DFT results

Ca2TaWO6 in #146 by r2SCAN+U → rms displacement of Ca along c at 298 K 0.113 Å, root-mean-square displacement of calcium perpendicular to the c axis at 298 K 0.083 Å, rms displacement of Ta along c at 298 K 0.059 Å, root-mean-square displacement of tantalum perpendicular to the c axis at 298 K 0.055 Å, rms displacement of W along c at 298 K 0.056 Å, root-mean-square displacement of tungsten perpendicular to the c axis at 298 K 0.054 Å
EuIn2Pb in #123 by r2SCAN → size of the spin moment per europium atom with spin-orbit interaction included 6.81 μB
Na6RhF12 in #2 by r2SCAN → CBM effective mass 24.00 m_0
Pd4Pt4Ga in #139 by r2SCAN → V_zz(Pd) 1.74 ×10²¹ V/m², modulus of the palladium nuclear quadrupole coupling e²Qq/h 27.7 MHz, highest NQR transition frequency for Pd 7.43 MHz, V_zz(Ga) 1.09 ×10²¹ V/m², asymmetry parameter of the electric field gradient at Ga 0.00